Computed values

## Sc₂HfRh₃Ge₃ [Amm2]
r²SCAN results
E_above_hull: 0.0 meV/atom
E_coh per atom: 5.73 eV/atom
total density of states (TDOS) at EF: 0.47 per eV per atom
γ_bare: 9.99 mJ/(mol K²)
mass density: 8.97 g/cm^3
ΔHf (incl. SOC): -1.016 eV/atom

## Co₄PtNiAl₂ [Cmmm]
PBEsol+DMFT results
γ: 78.112 mJ/(mol K²)

## YMgZnGa [F-43m]
r²SCAN results
E_above_hull: 93 meV/atom
E_coh per atom: 2.95 eV/atom
total density of states (TDOS) at EF: 0.24 per eV per atom
γ_bare: 2.28 mJ/(mol K²)
mass density: 5.17 g/cm^3

## Nb₃N₄ [Cmcm]
PET-MAD, harmonic, at constant volume, on a structure that the potential relaxed and DFT didn't results
harmonic heat capacity at 298 K by a learned potential: 130.9 J/(mol K)